DFT results

According to r²SCAN, Ti2Pt3Zn (No. 12) has a number of 3d electrons per titanium atom in filled states of 2.9, a titanium 3d band centre (filled states only, Fermi level at zero) of -2.46 eV, a number of 5d electrons per platinum atom in filled states of 9.0, a platinum 5d band centre (filled states only, Fermi level at zero) of -4.21 eV, a number of 3d electrons per zinc atom in filled states of 10 and a zinc 3d band centre (filled states only, Fermi level at zero) of -7.72 eV.
According to r²SCAN, MnCu4Zn7 (P-1) has a number of 3d electrons per manganese atom in filled states of 5.8, a manganese 3d band centre (filled states only, Fermi level at zero) of -3.19 eV, a number of 3d electrons per copper atom in filled states of 9.8, a copper 3d band centre (filled states only, Fermi level at zero) of -3.37 eV, a number of 3d electrons per zinc atom in filled states of 10 and a zinc 3d band centre (filled states only, Fermi level at zero) of -7.84 eV.
According to r²SCAN, YNiIn (No. 62) has a number of 5p electrons per indium atom in filled states of 2.4 and an indium 5p band centre (filled states only, Fermi level at zero) of -2.59 eV.
According to r2SCAN+U, Ca2MnFeO5 (Pnma) has a number of 3d electrons per manganese atom in filled states of 4.9, an occupied Mn 3d band center relative to the valence band maximum of -3.56 eV, a number of 3d electrons per iron atom in filled states of 5.8, an occupied Fe 3d band center relative to the valence band maximum of -5.26 eV, a number of 2p electrons per oxygen atom in filled states of 5.2 and an occupied O 2p band center relative to the valence band maximum of -2.80 eV.